Computed values

We ran r2SCANh on Al3AsP2 [#156] (+1.5% uniaxial strain along [1-100]) and found that its calculated energy gap is 2.12 eV.

When HfMg2Ni9 [#166] is calculated with DFT (r2SCAN), the atomic volume is 12.5 Å^3/atom.

When rutile-type vanadium(II) fluoride (at 300 K) is calculated with r2SCAN+U, the frequency at 50% cumulative lattice thermal conductivity is 99 cm-1 and the frequency at 90% cumulative lattice thermal conductivity is 211 cm-1.

We ran DFT (r2SCAN) on magnesium dititanate (MgTi2O5) [#36] (remark: signs depend on the cell's orientation) and found that its piezoelectric strain tensor component d15 is -2.0 pC/N, its piezoelectric strain tensor component d24 is -5.2 pC/N, its piezoelectric strain tensor component d31 is -5.0 pC/N, its piezoelectric strain tensor component d32 is 6.9 pC/N and its piezoelectric strain tensor component d33 is -3.1 pC/N.

When Y3Pd2Ge3 [Cmcm] is calculated with DFT (r2SCAN), the Drude plasma energy ħΩ_p is 2.65 eV, the root mean square (RMS) electron velocity on the Fermi surface is 4.45 ×10⁵ m/s, the figure of merit ρ_0λ is 33.6 ×10⁻¹⁶ Ω m², the minimum plasma frequency is 1.67 eV, the maximum plasma frequency is 3.26 eV and the resistivity × MFP along the best axis is 24.9 ×10⁻¹⁶ Ω m².

When B4BaPt6 [#164] is calculated with DFT (r2SCAN), the CIE 1976 lightness is 74, the colour parameter a* is -2, the yellowness (b*) is 10 and the C*_ab is 11.

When Br3ClU [#12] is calculated with r2SCAN+rVV10 shifted to the HSE06 gap, the calculated blueshift of the absorption onset from the bandgap is 0.14 eV, the direct optical absorption onset E_onset at 10 μm⁻¹ is 4.18 eV, the absorption coefficient at 589 nm from direct transitions is 0.00 per μm and the ideal PCE at 0.5 μm absorber thickness (direct transitions only) is 6.2 %.

When Co9HfTa2 [#166] is calculated with DFT (r2SCAN), the maximum ρλ over the transport axes is 16.1 ×10⁻¹⁶ Ω m² and the current spin polarisation P is 27 %.

We ran r2SCAN+U on AsNiO6Rh [#163] (at 300 K) and found that its a-axis phonon thermal conductivity κ_ph is 17 W/m-K, its LTC along the b-axis is 17 W/m-K and its lattice thermal conductivity κ_l in the c direction is 9.4 W/m-K.

We ran r2SCAN, against HSE06's band edges on Cl_i in ilmenite-type zinc metatitanate and found that its donor ionisation energy (E_C − E_D) is 2.31 eV, its defect acceptor level above the valence band edge is 2.46 eV and its deepest defect level measured from the nearest band edge is 2.31 eV.

When Sr6ZrO8 [Fm-3m] is calculated with hybrid DFT (HSE06), the lattice thermal conductivity κ_a at 300 K (Boltzmann transport, HSE06 hybrid functional) is 4.46 W/m-K, the lattice thermal conductivity along the b axis at 300 K from the Boltzmann transport equation with HSE06 is 4.46 W/m-K, the HSE06 κ_ph(300 K) along the crystallographic c axis from the Peierls–Boltzmann equation is 4.46 W/m-K, the thermal-conductivity-weighted median phonon mean free path at 300 K from HSE06 BTE calculations is 40.1 nm, the HSE06-BTE average κ_lat at 300 K with no isotope scattering is 4.47 W/m-K and the Γ_4ph/Γ_total of heat-carrying modes (300 K, BTE, HSE06) is 6.5 %.

We ran r2SCANh on As32Be16ReSn15 [#81] (remark: the magnetic order is undecided) and found that its largest local moment is 0.59 Bohr magnetons and its magnetisation μ_0M is 0.01 T.